With r²SCAN, we obtain for Cs2TlCl5 in P4/mmm a cell volume V (8 atoms) of 296.5 Å³.
With PET-OMat-S (machine-learned potential), we obtain for LiNiSnTm in F-43m, no. 216 a unit cell volume of 273.2 Å³, a number of formula units Z of 4 and a volume per atom of 17.08 Å³.
With r²SCAN+D3(BJ), we obtain for Se6Sn2Zr in C2/m, no. 12 a volume of the unit cell (18 atoms) of 473.9 Å³.
With r²SCAN, we obtain for Al4AsBi5Ga2 in P3m1, no. 156 a unit cell volume of 365.9 Å³ and a number of atoms in the cell of 12.
With r²SCAN, we obtain for MgAl2O4 spinel in Fd-3m a conventional cell volume (Z = 8) of 527.0 Å³.
Calculations on AuOsRuSc3 in I4/mmm, no. 139 with HSEsol yield a volume of the conventional unit cell of 402.8 Å³, a number of formula units Z of 4 and a volume per atom of 16.78 Å³.
Calculations on spinel ZnCr2S4 in Fd-3m with PBE yield a unit cell volume (Z = 8) of 1010 Å³.
With HSE06, we obtain for Lu2MgS4 in Fd-3m a unit cell volume (Z = 8) of 1323 Å³.